Calculated properties

| Formula | Symmetry | System | Functional | Remark | Result |
|---|---|---|---|---|---|
| TaAs | Cmcm | - | r2SCAN | - | Debye temperature from elastic constants 359.2 K |
| Pt$_3$Lu$_5$ | P6$_3$/mcm | - | r2SCAN | - | (ρλ)_max (worst transport axis) 24.3 ×10⁻¹⁶ Ω m² |
| Ti2Ga3 | P4/m | (100) surface, ending in half a plane of Ga over Ga and Ti | r2SCAN | - | Δz of surface Ga (positive away from the slab center) -0.02 Å |
| Zn$_8$Sr$_3$ | Immm | - | r2SCAN | - | hyperbolic spectral bandwidth Δ(ħω) 0.00 eV; interband ε$_2$ averaged over 800–2500 nm 38 |
| KUO3 | Pm-3m | - | the filling of voids (the only filling that fitted) | - | lithium uptake in atoms per formula unit 3 |
| MoCu$_2$Te$_4$ | I$\bar{4}$2m | - | r²SCAN+rVV10 and r²SCAN | - | Frohlich coupling strength for holes 0.072; hole-polaron binding energy E$_b$ 1.2 meV; m$_{pol}$ (holes) 0.44 m0; effective LO phonon energy ħω_LO 16 meV |
| MnZn$_4$OS$_4$ | Cm | at T = 600 K | r2SCAN | - | frequency at which the normalised accumulated lattice thermal conductivity reaches 50% 46 cm^-1; frequency at which the normalised accumulated lattice thermal conductivity reaches 90% 101 cm^-1 |
| VNaO$_2$F$_2$ | P2$_1$ | fluorine-on-oxygen antisite defect, 2a site at x = 0.41, y = 0.51, z = 0.86, growth conditions giving the lowest defect formation energy | r²SCAN with HSE06 band edges | further charges may be stable; Its formation energy is below zero at every Fermi level, so either the crystal takes up this defect in bulk, or a competing phase that would limit it isn't listed | formation energy (charge +1, Fermi level at VBM) -2.87 eV |
| Fe$_2$Ba$_3$O$_6$ | I4/mmm | - | PBEsol+DMFT at 600 K | - | proportion of states on the magnetic ions at that gap's poorer edge 48 % |
| Sn$_2$NiInPd | P3m1 | constrained to the PdAuNiSn$_2$ lattice | PBEsol | - | near-Fermi-level density of states (DOS, window half-width ≈ 0.2 eV) 0.501 states/eV per atom |
| enargite-type Cu$_3$PSe$_4$ | - | boron atom occupying a copper lattice site (site 2 of 2), 8.33% B-doped | r2SCAN | - | a 7.852 Å; b-axis lattice constant 6.653 Å; c lattice constant 6.331 Å; change in average atomic volume 1.184 % |
| BaTe2O6 | Cmcm | - | r2SCAN | - | electron effective mass for density of states calculations 1.2 m0; effective density of states for electrons at T = 300 K 3.3e+19 per cm³; CB1–CB2 separation 1.46 eV; hole effective mass m$_p$* 2.5 m0; effective hole mass for density of states calculations 5.6 m0; effective density of states for holes at T = 300 K 3.4e+20 per cm³ |
| ReCoSr$_2$O$_6$ | I4/m | neutral oxygen vacancy (6-fold site), 30-atom simulation cell | PBEsol | doubtful | computed gap between the highest occupied and lowest unoccupied levels 0.000 eV |
| HgCoF$_2$ | R$\bar{3}$m | parallel spins | HSE06 | - | total magnetic moment per atom 0.7 μB/atom |
| C14H13CoNO7 | P-1 | - | r²SCAN+rVV10 shifted to the HSE06 gap | - | direct absorption onset at α = 1 μm⁻¹ 3.28 eV; computed absorption threshold measured from the band-gap energy 0.22 eV; direct absorption onset at α = 10 μm⁻¹ 4.90 eV; direct-transition absorption coefficient α(589 nm) 0.00 per μm; theoretical maximum power conversion efficiency of a 0.5 μm thick solar cell from direct absorption 1.7 % |
| Mo$_2$Sr$_3$N$_6$ | Imm2 | mobile holes (h⁺) | HSE06 + spin-orbit coupling | - | Seebeck coefficient at 600 K and a carrier concentration of 1e+18 cm⁻³ 718 μV/K; Seebeck coefficient at 600 K and a carrier concentration of 1e+19 cm⁻³ 519 μV/K; Seebeck coefficient at 600 K and a carrier concentration of 1e+20 cm⁻³ 322 μV/K; Seebeck coefficient at 600 K and a carrier concentration of 1e+21 cm⁻³ 132 μV/K |